Calculated properties

[r²SCAN] monoclinic Pt6Rh2V in C2/m: elastic constant (C44) = 134 GPa, elastic constant (C55) = 95.4 GPa, elastic constant (C66) = 142 GPa, elastic constant (C15) = 22.0 GPa, elastic constant (C25) = -1.0 GPa, elastic constant (C35) = -15.6 GPa
[r2SCAN and HSE06] orthorhombic RuOF3 in P212121: elastic constant (C44) = 44.5 GPa, elastic constant (C55) = 54.6 GPa, elastic constant (C66) = 35.2 GPa
[r2SCAN+rVV10] C8H6AgN3O2 in P21/c: elastic constant (C44) = 13.3 GPa, elastic constant (C55) = 12.0 GPa, elastic constant (C66) = 3.5 GPa, elastic constant (C15) = -2.5 GPa, elastic constant (C25) = -3.6 GPa, elastic constant (C35) = -9.0 GPa
[r²SCAN] Sr2PdAu3Zn4 in P-4m2: elastic constant (C11) = 103 GPa, elastic constant (C12) = 49.6 GPa, elastic constant (C13) = 73.5 GPa, elastic constant (C33) = 90.6 GPa, elastic constant (C44) = 19.7 GPa, elastic constant (C66) = 4.7 GPa
[r²SCAN] rhombohedral PtNi3Sc4 in R-3m: elastic constant (C11) = 190 GPa, elastic constant (C12) = 94.9 GPa, elastic constant (C13) = 89.2 GPa, elastic constant (C33) = 193 GPa, elastic constant (C44) = 45.3 GPa, elastic constant (C14) = -4.5 GPa
[r²SCAN] cubic Na in Im-3m: elastic constant (C11) = 8.8 GPa, elastic constant (C12) = 7.2 GPa, elastic constant (C44) = 6.4 GPa [experiment: C11 7.59 GPa (bcc), C12 6.33 GPa (single crystal, 298 K), C44 4.2 GPa (300 K)]
[r²SCAN] hexagonal Ru3Co3ScP4 in P-6m2: elastic constant (C11) = 385 GPa, elastic constant (C12) = 144 GPa, elastic constant (C13) = 158 GPa, elastic constant (C33) = 382 GPa, elastic constant (C44) = 113 GPa
[r2SCAN+rVV10] triclinic ZnAs2F12 in P-1: elastic constant (C45) = 4.0 GPa, elastic constant (C46) = -0.4 GPa, elastic constant (C56) = -3.3 GPa
[r²SCAN] triclinic Ta2Sr6O11 in P1: elastic constant (C44) = 52.3 GPa, elastic constant (C55) = 47.4 GPa, elastic constant (C66) = 45.6 GPa, elastic constant (C14) = -2.1 GPa, elastic constant (C15) = 1.3 GPa, elastic constant (C16) = 4.6 GPa
[r²SCAN] Ta5Nb7 in Cmmm: elastic constant (C11) = 264 GPa, elastic constant (C12) = 147 GPa, elastic constant (C13) = 146 GPa, elastic constant (C22) = 265 GPa, elastic constant (C23) = 150 GPa, elastic constant (C33) = 265 GPa
[r²SCAN] orthorhombic K3B3O4(OH)4·2H2O in Cmc21: elastic constant (C44) = 9.5 GPa, elastic constant (C55) = 12.2 GPa, elastic constant (C66) = 19.4 GPa
[r²SCAN] HfZrCTe in P63mc: elastic constant (C11) = 264 GPa, elastic constant (C12) = 77.3 GPa, elastic constant (C13) = 87.4 GPa, elastic constant (C33) = 283 GPa, elastic constant (C44) = 112 GPa
[r²SCAN] triclinic Y(HSO4)3·H2O in P-1: elastic constant (C44) = 18.4 GPa, elastic constant (C55) = 26.6 GPa, elastic constant (C66) = 21.7 GPa, elastic constant (C14) = -0.2 GPa, elastic constant (C15) = 11.7 GPa, elastic constant (C16) = -5.5 GPa
[r2SCAN+rVV10] La4SnSbSe2 in P2/m: elastic constant (C11) = 101 GPa, elastic constant (C12) = 33.1 GPa, elastic constant (C13) = 44.8 GPa, elastic constant (C22) = 105 GPa, elastic constant (C23) = 47.5 GPa, elastic constant (C33) = 92.2 GPa
[r2SCAN+rVV10 and r2SCAN] tetragonal AlInZnSe4 in I-4: elastic constant (C16) = 1.5 GPa
[r²SCAN] monoclinic BeLiN in P21/c: elastic constant (C44) = 91.6 GPa, elastic constant (C55) = 102 GPa, elastic constant (C66) = 88.1 GPa, elastic constant (C15) = -45.3 GPa, elastic constant (C25) = -9.3 GPa, elastic constant (C35) = -71.2 GPa